First-principles data

DFT-r2SCAN run on triclinic Li6O7Ti2 (space group #2) finished: main component Vzz of the EFG tensor at Ti = 2.23 ×10²¹ V/m², Ti quadrupolar asymmetry parameter ηQ = 0.93, magnitude of the Ti quadrupole coupling constant = 13.3 MHz, highest Ti NQR frequency = 2.59 MHz
DFT-r2SCAN run on tetragonal BiCaO6SrY (space group #118) finished: main component Vzz of the EFG tensor at Sr = 9.07 ×10²¹ V/m², Sr quadrupolar asymmetry parameter ηQ = 0.87, magnitude of the Sr quadrupole coupling constant = 66.9 MHz, highest Sr NQR frequency = 10.4 MHz, main component Vzz of the EFG tensor at Ca = 5.90 ×10²¹ V/m², Ca quadrupolar asymmetry parameter ηQ = 0.62
DFT-PBEsol run on Sr2AuP (space group Fm-3m) finished: minimum optical phonon frequency ω_min at the Γ point (imaginary modes negative) = 74.57 cm⁻¹, ne − no = 0.000
DFT-r2SCAN run on hexagonal As3Ba5 (space group #193) finished: average volume per atom = 37.8 Å³/atom